Computed values

Na2PtP (Cmcm) by r2SCAN+rVV10 → volume of the unit cell (16 atoms) 316.3 Å³, volume per atom 19.77 Å³
β-cadmium orthotellurate by r²SCAN → unit-cell volume (hexagonal axes, 60 atoms) 813.0 Å³, volume per atom 13.55 Å³
MgTi4O3 (R-3m) by r²SCAN → volume of the unit cell (hexagonal axes) 273.8 Å³, number of atoms in the cell 24
CaIrO3-type gallium oxide (Cmcm) by GFN1-xTB (tight binding) → conventional cell volume (20 atoms) 205.7 Å³, volume per atom 10.28 Å³
Pd6FeCoAg4 (I4/mmm) by GAM (remark: not the ground state) → volume of the unit cell 392.7 Å³, number of atoms in the cell 24, volume per atom 16.36 Å³
CdSiN2 (I-42d) by PET-OMAD-S (machine-learned potential) → cell volume (Z = 4) 188.1 Å³
Zn2SnAs2Po (P3m1) by r2SCAN+rVV10 → unit cell volume 161.5 Å³, number of formula units Z 1
InSb3SeTe5 (Cm) by PBE+D3(BJ) → cell volume V 602.7 Å³, number of formula units Z 2
PrCoSi (P4/nmm) by r²SCAN → unit cell volume 117.0 Å³, number of atoms in the cell 6, volume per atom 19.50 Å³
Sr2CoGe (R3m) by PBEsol → unit-cell volume (hexagonal axes) 357.2 Å³, number of formula units Z 3
TiRhCuSn (F-43m) by HSE06 → cell volume (Z = 4) 244.4 Å³, volume per atom 15.28 Å³
CdHgTe2 (Cm) by r²SCAN → unit cell volume 565.9 Å³, number of formula units Z 4, volume per atom 35.37 Å³
Tb2SnS5 (Pbam) by r²SCAN → unit cell volume 335.5 Å³, number of formula units Z 2
Zn2Ti3Se2S6 (P4332) by r2SCAN+rVV10 → volume of the unit cell 1061 Å³, number of formula units Z 4
TiSnTaSe6 (P3m1) by BEEF-vdW → unit cell volume (9 atoms) 232.6 Å³
AlGa3PAs2Sb (P1) by HSE06 → unit cell volume 189.4 Å³, number of formula units Z 1
ordered CoSbTe0.25S0.75 (P1) by PBEsol → unit cell volume (12 atoms) 210.0 Å³
InBi (F-43m) by LDA → unit cell volume (8 atoms) 294.4 Å³
Ti10Zn8GaGe (I4/mmm) by r²SCAN → cell volume V 608.6 Å³, number of atoms in the cell 40
Ti2PtCuAl4 (Amm2) by r²SCAN → volume of the conventional unit cell (Z = 2) 247.4 Å³
MgLi2SiSe4 (I-42m) by r2SCAN-L → volume of the conventional unit cell 370.6 Å³, number of formula units Z 2, volume per atom 23.16 Å³
Na2Al2O(BO3)2 (P312) by r2SCAN+U → unit cell volume 153.7 Å³, number of atoms in the cell 13
rhodium trifluoride (RhF3) (R-3c) by r²SCAN → unit cell volume (hexagonal axes) 281.0 Å³, number of atoms in the cell 24, volume per atom 11.71 Å³
Ta2W2O9 (C2/m) by r2SCAN+U → volume of the conventional unit cell (52 atoms) 716.0 Å³
germanium (Ge) by PBEsol → unit cell volume 185.3 Å³, number of atoms in the cell 8
ordered Ge0.25Si0.75 (P-4m2) by r²SCAN → cell volume V (4 atoms) 82.96 Å³
OsSnS (Pmn21) by PBEsol → unit cell volume (6 atoms) 107.2 Å³
CoCN2 (P63/mmc) by PET-OMat-S (machine-learned potential) → unit cell volume 72.71 Å³, number of formula units Z 2, volume per atom 9.088 Å³
SnMoSeTe3 (P3m1) by rev-vdW-DF2 → cell volume 162.9 Å³, number of formula units Z 1
calcium antimonide (Ca3Sb2) (P-3m1) by PET-MAD-S 1.6 (machine-learned potential) (remark: doubtful: it relaxed to a cell whose proportions differ from the given one's by over 8%) → volume of the unit cell (5 atoms) 169.5 Å³
Ba2Al2Si3 (C2/m) by r²SCAN → unit cell volume (Z = 4) 756.3 Å³
ScBiAs2O8 (Pnc2) by HISS → unit cell volume (Z = 2) 281.4 Å³